Simulation summary

compound & symmetry & method & result \\
\hline
ruthenium tetrabromide & P2/m & r2SCAN+rVV10 & valence-band separation E$_{v1}$ − E$_{v2}$ within the VBM spin channel 0.00 eV \\
zinc-blende manganese telluride & - & r2SCAN+rVV10 & valence-band separation E$_{v1}$ − E$_{v2}$ within the VBM spin channel 0.00 eV \\
Cs$_{2}$MgMnCl$_{6}$ & Fm$\bar{3}$m & r2SCAN+U+rVV10 & valence-band separation E$_{v1}$ − E$_{v2}$ within the VBM spin channel 0.16 eV \\
Ca$_{3}$FeAlZr$_{2}$SiO$_{12}$ & I$\bar{4}$2d & r2SCAN+U & valence-band separation E$_{v1}$ − E$_{v2}$ within the VBM spin channel 0.00 eV \\
LaMoO$_{4}$ & Cmcm & r2SCAN+U & valence-band separation E$_{v1}$ − E$_{v2}$ within the VBM spin channel 0.10 eV \\
Na$_{2}$CuF$_{6}$ & P2$_{1}$/c & r2SCAN meta-GGA & valence-band separation E$_{v1}$ − E$_{v2}$ within the VBM spin channel 0.67 eV \\
K2CaCu6O2(AsO4)4 & C2 & r2SCAN meta-GGA & valence-band separation E$_{v1}$ − E$_{v2}$ within the VBM spin channel 0.06 eV \\
Fe$_{3}$O$_{2}$(BO$_{3}$) ludwigite & Pnma & r2SCAN+U & valence-band separation E$_{v1}$ − E$_{v2}$ within the VBM spin channel 0.00 eV \\
LiNiCoF$_{6}$ & P4$_{2}$nm & r2SCAN+U & valence-band separation E$_{v1}$ − E$_{v2}$ within the VBM spin channel 0.01 eV \\
CrTa$_{2}$O$_{5}$N & P2$_{1}$ & r2SCAN+U & valence-band separation E$_{v1}$ − E$_{v2}$ within the VBM spin channel 0.56 eV \\
Cr3TeBr7 & P3m1 & r2SCAN+U+rVV10 & valence-band separation E$_{v1}$ − E$_{v2}$ within the VBM spin channel 0.00 eV \\
RuBr$_{2}$Cl$_{2}$ & Cmmm & r2SCAN+rVV10 & valence-band separation E$_{v1}$ − E$_{v2}$ within the VBM spin channel 0.27 eV \\
GdYb(PO$_{4}$)$_{2}$ & I$\bar{4}$m2 & r2SCAN meta-GGA & valence-band separation E$_{v1}$ − E$_{v2}$ within the VBM spin channel 0.00 eV \\
LaCu$_{2}$CmO$_{4}$ & P$\bar{3}$m1 & r2SCAN meta-GGA & valence-band separation E$_{v1}$ − E$_{v2}$ within the VBM spin channel 0.00 eV \\
LiUBr4 & C2/m & r2SCAN+rVV10 & valence-band separation E$_{v1}$ − E$_{v2}$ within the VBM spin channel 0.03 eV \\
Cu1 Mg1 O2 & I4$_{1}$/amd, tetragonal & r2SCAN meta-GGA & valence-band separation E$_{v1}$ − E$_{v2}$ within the VBM spin channel 0.03 eV \\
Ba$_{2}$CmSbO$_{6}$ & R$\bar{3}$ & r2SCAN meta-GGA & valence-band separation E$_{v1}$ − E$_{v2}$ within the VBM spin channel 0.16 eV \\
Na$_{2}$CrBr$_{4}$ & C2/m & r2SCAN+U+rVV10 & valence-band separation E$_{v1}$ − E$_{v2}$ within the VBM spin channel 0.82 eV \\
TlBaMnCl$_{5}$ & C2/c & r2SCAN+U+rVV10 & valence-band separation E$_{v1}$ − E$_{v2}$ within the VBM spin channel 0.23 eV \\
AgCu$_{2}$SiF$_{8}$ & P$\bar{1}$ & r2SCAN meta-GGA & valence-band separation E$_{v1}$ − E$_{v2}$ within the VBM spin channel 0.95 eV; separation of the valence-band edges of the two spin channels 1.24 eV \\
NaPdSnO$_{4}$ & Imma & r2SCAN meta-GGA & valence-band separation E$_{v1}$ − E$_{v2}$ within the VBM spin channel 0.07 eV \\
Cs$_{7}$Co$_{4}$Se$_{8}$ & C2/c & r2SCAN+rVV10 & valence-band separation E$_{v1}$ − E$_{v2}$ within the VBM spin channel 0.14 eV \\
Fr4RuO4 & I4/m & r2SCAN+rVV10 & valence-band separation E$_{v1}$ − E$_{v2}$ within the VBM spin channel 0.00 eV \\
UCl3·6H2O & P2/c & r2SCAN+rVV10 & valence-band separation E$_{v1}$ − E$_{v2}$ within the VBM spin channel 0.00 eV \\
Ti$_{17}$O$_{24}$N$_{6}$ & C2 & r2SCAN+U & valence-band separation E$_{v1}$ − E$_{v2}$ within the VBM spin channel 0.00 eV \\
CoAs$_{2}$O$_{6}$ & P$\bar{3}$1m & r2SCAN+U & valence-band separation E$_{v1}$ − E$_{v2}$ within the VBM spin channel 0.00 eV \\
barium manganate(V) & R$\bar{3}$m & r2SCAN+U & valence-band separation E$_{v1}$ − E$_{v2}$ within the VBM spin channel 0.13 eV \\
LiTl$_{2}$TiCl$_{6}$ & C2/m & r2SCAN+U+rVV10 & valence-band separation E$_{v1}$ − E$_{v2}$ within the VBM spin channel 1.55 eV \\
Li3YPu2Te6 & C2/m & r2SCAN+rVV10 & valence-band separation E$_{v1}$ − E$_{v2}$ within the VBM spin channel 0.15 eV \\
AgBeCl4 & I-4 & r2SCAN+rVV10 & valence-band separation E$_{v1}$ − E$_{v2}$ within the VBM spin channel 0.36 eV \\
Na$_{2}$GdYO$_{4}$ & I$\bar{4}$m2 & r2SCAN meta-GGA & valence-band separation E$_{v1}$ − E$_{v2}$ within the VBM spin channel 0.00 eV \\
UTl$_2$RbI$_6$ & R3 & r2SCAN+U & valence-band separation E$_{v1}$ − E$_{v2}$ within the VBM spin channel 0.00 eV; separation of the valence-band edges of the two spin channels 1.07 eV \\